| Formula | Space group | Case | Functional | Result |
|---|---|---|---|---|
| Co(SO4)2 | C2/m, No. 12 | at 300 K | r2SCAN+U+rVV10 | median group velocity vg of the heat carriers in the most thermally resistive direction 1.2 km/s; median relaxation time τ of the heat carriers in the most thermally resistive direction 4.8 ps |
| Ru(TeO3)2 | P21/c | at 300 K | r2SCAN meta-GGA | median speed of heat-carrying phonons along the highest-κ direction 1.8 km/s; median lifetime of the phonons responsible for heat conduction along the easiest heat-flow direction 16 ps |
| vanadium(III) sulfate | C2/c, No. 15 | at 300 K | r2SCAN+U | thermal-conductivity-weighted median phonon group velocity 3.3 km/s |
| AcSI | R-3m, No. 166 | at 300 K | r2SCAN+rVV10 | median group velocity vg of the heat carriers in the most thermally resistive direction 0.70 km/s; median relaxation time τ of the heat carriers in the most thermally resistive direction 46 ps |
| ZnNbO3F | C2/m, No. 12 | at 300 K | r2SCAN meta-GGA | median speed of heat-carrying phonons along the highest-κ direction 2.6 km/s; median lifetime of the phonons responsible for heat conduction along the easiest heat-flow direction 5.0 ps |
| Ba2NbWN5 | Cmc21, No. 36 | at 300 K | r2SCAN meta-GGA | median group velocity vg of the heat carriers in the most thermally resistive direction 1.9 km/s; median relaxation time τ of the heat carriers in the most thermally resistive direction 22 ps |
| KCuZrS3 | Cmcm, No. 63 | at 300 K | r2SCAN meta-GGA | median group velocity vg of the heat carriers in the most thermally resistive direction 1.7 km/s; median relaxation time τ of the heat carriers in the most thermally resistive direction 12 ps |
| KPdPS4 | P42/mnm | at 300 K | r2SCAN+rVV10 | median speed of heat-carrying phonons along the highest-κ direction 2.4 km/s; median lifetime of the phonons responsible for heat conduction along the easiest heat-flow direction 1.7 ps |
| Ba2CaGa2P4 | C2/m, No. 12 | at 300 K | r2SCAN+rVV10 | median group velocity vg of the heat carriers in the most thermally resistive direction 1.7 km/s; median relaxation time τ of the heat carriers in the most thermally resistive direction 15 ps |
| Cs2Al2O(PO4)2 | P-1, No. 2 | at 300 K | r2SCAN meta-GGA | median speed of heat-carrying phonons along the highest-κ direction 1.9 km/s |
| Cu2C3S3 | P-1, No. 2 | at 300 K | r2SCAN meta-GGA | median group velocity vg of the heat carriers in the most thermally resistive direction 1.9 km/s; median relaxation time τ of the heat carriers in the most thermally resistive direction 4.6 ps |
| Ba2MgAsP | Cmc21, No. 36 | at 600 K | r2SCAN+rVV10 | median group velocity vg of the heat carriers in the most thermally resistive direction 1.7 km/s; median relaxation time τ of the heat carriers in the most thermally resistive direction 12 ps |